DFT-r2SCAN gives AlB2-type TaB₂ in #191 a conventional cell volume (3 atoms) of 27.34 Å³.

DFT-r2SCAN gives Ba3 In2 O9 Os1 in #71 a conventional cell volume of 863.4 Å³ and a number of atoms in the cell of 60.

DFT-PBEsol gives Mo a conventional cell volume of 30.56 Å³ and a number of atoms in the cell of 2.

HSE06+D3 predicts that BaSe2 in Cmce has a conventional cell volume of 391.7 Å³, a number of formula units Z of 4 and a volume per atom of 32.64 Å³.

optB88-vdW predicts that NiAs-type TiTe in #194 has a conventional cell volume of 86.18 Å³, a number of atoms in the cell of 4 and a volume per atom of 21.54 Å³.

revPBE+D3(BJ) gives cubic ZnS a conventional cell volume (8 atoms) of 153.5 Å³.

rigid-ion Morse (force field) predicts that Co1 O1 in #119 (remark: doubtful) has a conventional cell volume of 48.05 Å³, a number of atoms in the cell of 4 and a volume per atom of 12.01 Å³.

PET-MAD-S 1.6 (machine-learned potential) gives ordered In₀.₅Ga₀.₅N in #115 a conventional cell volume of 53.44 Å³ and a number of atoms in the cell of 4.

vdW-DF2 predicts that Ca2 Cl2 S1 in #166 has a conventional cell volume (hexagonal axes, Z = 3) of 404.2 Å³.

r²SCAN+U+rVV10 gives Ag1 Co2 F12 in #2 a conventional cell volume of 181.2 Å³ and a number of formula units Z of 1.

DFT-r2SCAN gives S20 Zn21 in #8 a conventional cell volume (Z = 2) of 1601 Å³.

DFT-r2SCAN gives Ba1 La1 O5 Sb1 in #19 a conventional cell volume of 484.8 Å³ and a number of atoms in the cell of 32.

DFT-PBE predicts that SrRuO3 in I4/mcm has a conventional cell volume of 248.7 Å³ and a number of atoms in the cell of 20.

DFT-PBEsol gives Cd2 Te3 Zn1 in #6 a conventional cell volume (Z = 2) of 384.7 Å³.

DFT-r2SCAN predicts that KGd(SO₄)₂·H₂O in #14 has a conventional cell volume of 763.8 Å³, a number of atoms in the cell of 60 and a volume per atom of 12.73 Å³.

SevenNet-l3i5 (machine-learned potential) predicts that Ag2 F1 in #164 has a conventional cell volume (3 atoms) of 46.92 Å³ and a volume per atom of 15.64 Å³.

LDA+U gives Pb2TiSnO6 in Amm2 a conventional cell volume (20 atoms) of 257.9 Å³ and a volume per atom of 12.90 Å³.

DFT-r2SCAN predicts that Ti₂InN MAX phase has a conventional cell volume of 114.8 Å³ and a number of formula units Z of 2.

PBE+D3 predicts that BiSb3Se6 in R3m has a conventional cell volume (hexagonal axes) of 831.9 Å³ and a number of atoms in the cell of 30.

DFT-HSE06 predicts that Al1 C1 F5 O3 Sr2 in #14 has a conventional cell volume of 626.4 Å³ and a number of formula units Z of 4.

LAK predicts that zinc-blende GaN has a conventional cell volume (8 atoms) of 94.13 Å³.

SevenNet-0 (machine-learned potential) gives Cd6 S2 Se1 Te3 in #157 a conventional cell volume of 380.9 Å³, a number of formula units Z of 1 and a volume per atom of 31.75 Å³.

DFT-r2SCAN gives Ag2 O4 Sr1 in #88 a conventional cell volume (Z = 4) of 385.0 Å³ and a volume per atom of 13.75 Å³.

DFT-r2SCAN predicts that I1 In3 S1 Te1 in #156 has a conventional cell volume of 186.6 Å³, a number of atoms in the cell of 6 and a volume per atom of 31.10 Å³.

PET-OMat-S (machine-learned potential) predicts that Al5 Co2 Ir2 Pt1 in #12 has a conventional cell volume (20 atoms) of 264.1 Å³.

r²SCAN+rVV10 gives Cl3 La1 Te2 Th1 in #63 a conventional cell volume of 796.0 Å³, a number of atoms in the cell of 28 and a volume per atom of 28.43 Å³.

DFT-r2SCAN gives Au3 Ca3 Sb4 in #220 a conventional cell volume of 1033 Å³ and a number of formula units Z of 4.

DFT-PBEsol predicts that Cd1 Ge1 O6 Te1 in #149 has a conventional cell volume of 108.3 Å³ and a number of formula units Z of 1.

DFT-PBEsol gives Bi2 Pd3 S2 in #166 a conventional cell volume (hexagonal axes) of 424.6 Å³ and a number of formula units Z of 3.

r²SCAN+rVV10 gives Ba1 S1 Sb2 Th2 in #129 a conventional cell volume (Z = 2) of 383.0 Å³ and a volume per atom of 31.92 Å³.

r²SCAN+rVV10 gives Cd2Hf3S8 in P4332 a conventional cell volume of 1231 Å³ and a number of atoms in the cell of 52.

DFT-r2SCAN predicts that Au6 Cu1 Ge1 in #139 has a conventional cell volume (Z = 2) of 268.0 Å³ and a volume per atom of 16.75 Å³.